MgCoSb (F-43m) | PET-OMat-S (machine-learned potential) | cell volume V: 222.6 Å³ | number of formula units Z: 4
Pb3SeTe2 (Immm) | PET-OMAD-S (machine-learned potential) | cell volume V (Z = 2): 381.6 Å³ | volume per atom: 31.80 Å³
La2CuZn3 (Pmm2) | r²SCAN | cell volume V: 132.6 Å³ | number of formula units Z: 1
Ca4TiN4 (P-1) | r²SCAN | cell volume V: 284.0 Å³ | number of formula units Z: 2
HgFeS2 (I-42d) | r²SCAN | cell volume V: 357.0 Å³ | number of atoms in the cell: 16 | volume per atom: 22.31 Å³
La2Pd4ZnHg3 (C222) | BEEF-vdW | cell volume V: 459.8 Å³ | number of atoms in the cell: 20
VMoC2 (R3m) | HSE | cell volume V (hexagonal axes): 113.5 Å³ | number of atoms in the cell: 12
Na2HgO2 (I4/mmm) | GGA-PBEsol | cell volume V: 154.3 Å³ | number of formula units Z: 2
HfAuCuZn (F-43m) | optB86b-vdW | cell volume V (Z = 4): 256.8 Å³
WTcSiP (Pmm2) | r²SCAN | cell volume V: 57.20 Å³ | number of formula units Z: 1
SrRh2B2 (Fddd) | r²SCAN | cell volume V: 604.5 Å³ | number of formula units Z: 8
CeMg4Rh2 (P42/mnm) | r²SCAN | cell volume V (14 atoms): 290.2 Å³ | volume per atom: 20.73 Å³
CuMg4V2O10 (C2/m) | HSE | cell volume V: 715.4 Å³ | number of formula units Z: 4
CsRb2TaS2Se2 (Fmm2) | LAK | cell volume V: 1167 Å³ | number of formula units Z: 4
LaRuAl (C2/m) | r²SCAN | cell volume V (12 atoms): 266.1 Å³ | volume per atom: 22.17 Å³
Fe2PtNi5 (Pbam) | GGA-PBEsol | cell volume V: 180.7 Å³ | number of formula units Z: 2 | volume per atom: 11.29 Å³